{"formula": "O₅TaV", "sg": "P4/n, #85", "xc": "TM", "remark": "doubtful: this method may have relaxed the cell to another structure than the given one", "volume of the unit cell [Å³]": 177.8, "number of formula units Z": 2}
{"formula": "In₂N₄ScY", "sg": "R3̄m, #166", "xc": "PBEsol", "unit-cell volume (hexagonal axes) [Å³]": 302.6, "number of formula units Z": 3}
{"formula": "IInSbSc", "sg": "P6̄m2, #187", "xc": "rev-vdW-DF2", "unit-cell volume [Å³]": 250.7, "number of atoms in the cell": 8, "volume per atom [Å³]": 31.33}
{"formula": "N₄Pa₃Sb", "sg": "P4/mmm, #123", "xc": "r2SCAN", "volume of the unit cell [Å³]": 136.2, "number of atoms in the cell": 8}
{"formula": "cattierite (CoS₂)", "xc": "r2SCAN", "unit cell volume [Å³]": 168.8, "number of formula units Z": 4, "volume per atom [Å³]": 14.07}
{"formula": "Sc5Ge2S3", "sg": "Cmmm", "xc": "r2SCAN", "volume of the conventional unit cell [Å³]": 366.0, "number of atoms in the cell": 20}
{"formula": "LiGaVS4", "sg": "Imma", "xc": "PBEsol", "unit cell volume [Å³]": 503.2, "number of atoms in the cell": 28}
{"formula": "hexagonal diamond Sn", "xc": "PBEsol", "cell volume [Å³]": 138.4, "number of atoms in the cell": 4}
{"formula": "In₅P₄Sb", "sg": "R3m, #160", "xc": "MACE-MPA-0 (machine-learned potential)", "cell volume (hexagonal axes) [Å³]": 851.7, "number of formula units Z": 3}
{"formula": "MgOY₃", "sg": "Pm3̄m, #221", "xc": "HISS", "unit cell volume [Å³]": 112.8, "number of atoms in the cell": 5}
{"formula": "MoRu", "sg": "P-6m2", "xc": "PBEsol", "volume of the unit cell [Å³]": 28.60, "number of formula units Z": 1}
{"formula": "Ag₂HfSe₄Tl₂", "sg": "P4₂/nnm, #134", "xc": "r2SCAN+rVV10", "unit-cell volume [Å³]": 500.8, "number of atoms in the cell": 18}
{"formula": "CGe₃Si₂", "sg": "I4̄m2, #119", "xc": "MACE-MPA-0 (machine-learned potential)", "volume of the unit cell (12 atoms) [Å³]": 214.1, "volume per atom [Å³]": 17.84}
{"formula": "Hg7S2Te5", "sg": "R3m", "xc": "Stillinger-Weber (force field)", "volume of the conventional unit cell (hexagonal axes) [Å³]": 1300, "number of formula units Z": 3}
{"formula": "AuMg₂Zr", "sg": "C2/m, #12", "xc": "r2SCAN", "unit cell volume (32 atoms) [Å³]": 667.2}
{"formula": "Al₂Br₈KRb", "sg": "Cmmm, #65", "xc": "SevenNet-0 (machine-learned potential)", "unit-cell volume (24 atoms) [Å³]": 809.7}